{"formula": "L12 Fe3Ge", "xc": "PBEsol+DMFT", "electronic specific heat coefficient C_el/T [mJ/(mol K²)]": 137.52}
{"formula": "Fe2Al (110) surface", "sg": "I4/mmm, No. 139", "case": "t_film = 10.1 Å", "xc": "PBEsol+DMFT", "electronic specific heat coefficient C_el/T [mJ/(mol K²)]": 78.09}
{"formula": "ordered Hf0.5Ti1.5P", "sg": "I4mm, No. 107", "xc": "PBEsol+DMFT", "electronic specific heat coefficient C_el/T [mJ/(mol K²)]": 4.518}
{"formula": "Co2HfGe2", "sg": "I4/mmm, No. 139", "xc": "PBEsol+DMFT", "electronic specific heat coefficient C_el/T [mJ/(mol K²)]": 9.945}
{"formula": "L12 TaCo3", "xc": "PBEsol+DMFT", "electronic specific heat coefficient C_el/T [mJ/(mol K²)]": 11.252}
{"formula": "TaVIr2", "sg": "P4/mmm", "case": "P4/mmm order with 0% unlike pairs", "xc": "PBEsol+DMFT", "electronic specific heat coefficient C_el/T [mJ/(mol K²)]": 9.776}
{"formula": "B19 TiAu", "sg": "Pmma", "xc": "PBEsol+DMFT", "electronic specific heat coefficient C_el/T [mJ/(mol K²)]": 13.220}
{"formula": "TiNi2", "sg": "Fd-3m, No. 227", "xc": "PBEsol+DMFT", "electronic specific heat coefficient C_el/T [mJ/(mol K²)]": 11.499}
{"formula": "Co2Pt3Ni3", "sg": "Cm, No. 8", "xc": "PBEsol+DMFT", "electronic specific heat coefficient C_el/T [mJ/(mol K²)]": 136.08}
{"formula": "NbV2Ga2 (001) surface", "sg": "C2/m, No. 12", "case": "t_film = 14.5 Å", "xc": "PBEsol+DMFT", "electronic specific heat coefficient C_el/T [mJ/(mol K²)]": 16.615}
{"formula": "MoMnIrNi", "sg": "Pmmm", "xc": "PBEsol+DMFT", "electronic specific heat coefficient C_el/T [mJ/(mol K²)]": 36.296}
{"formula": "Hf3NbCN3", "sg": "Amm2, No. 38", "xc": "PBEsol+DMFT", "electronic specific heat coefficient C_el/T [mJ/(mol K²)]": 6.032}
{"formula": "HfMoCN", "sg": "P31m, No. 157", "xc": "PBEsol+DMFT", "electronic specific heat coefficient C_el/T [mJ/(mol K²)]": 4.560}
{"formula": "Pt2Ni3Al5 (110) surface", "sg": "P4/mmm, No. 123", "case": "t_film = 6.3 Å", "xc": "PBEsol+DMFT", "electronic specific heat coefficient C_el/T [mJ/(mol K²)]": 13.12}
{"formula": "NiWSe4", "sg": "P2/c", "xc": "PBEsol+DMFT", "electronic specific heat coefficient C_el/T [mJ/(mol K²)]": 10.914}
{"formula": "Co3Pt3NiSn", "sg": "Amm2, No. 38", "xc": "PBEsol+DMFT", "electronic specific heat coefficient C_el/T [mJ/(mol K²)]": 197.28}
{"formula": "MnPt3Co2", "sg": "Pm, No. 6", "case": "using the MnFe3Co2 cell parameters", "xc": "PBEsol+DMFT", "electronic specific heat coefficient C_el/T [mJ/(mol K²)]": 45.720}
{"formula": "W3MoSi2C6", "sg": "P3m1", "xc": "PBEsol+DMFT", "electronic specific heat coefficient C_el/T [mJ/(mol K²)]": 13.49}
{"formula": "Ti4RuPd", "sg": "P4/mmm", "xc": "PBEsol+DMFT", "electronic specific heat coefficient C_el/T [mJ/(mol K²)]": 12.330}
{"formula": "VWN", "sg": "P31m, No. 157", "xc": "PBEsol+DMFT", "electronic specific heat coefficient C_el/T [mJ/(mol K²)]": 6.864}
{"formula": "1T-NbS2", "xc": "PBEsol+DMFT", "electronic specific heat coefficient C_el/T [mJ/(mol K²)]": 5.466, "experiment": "NbS2 (phase not stated): Sommerfeld coefficient 10.71 mJ/(mol K²)"}
{"formula": "CoNi2Ru", "sg": "I4/mmm, No. 139", "xc": "PBEsol+DMFT", "electronic specific heat coefficient C_el/T [mJ/(mol K²)]": 18.912}
{"formula": "Ti2IrCo2PtAl2", "sg": "P-4m2", "xc": "PBEsol+DMFT", "electronic specific heat coefficient C_el/T [mJ/(mol K²)]": 48.136}
{"formula": "NiPt", "sg": "Pmma, No. 51", "xc": "PBEsol+DMFT", "electronic specific heat coefficient C_el/T [mJ/(mol K²)]": 17.748, "experiment": "Pt0.5Ni0.5 (alloy, disordered fcc, Fm-3m): Sommerfeld coefficient 12.81 mJ/(mol K²) (polycrystal, disordered, low-temperature specific heat)"}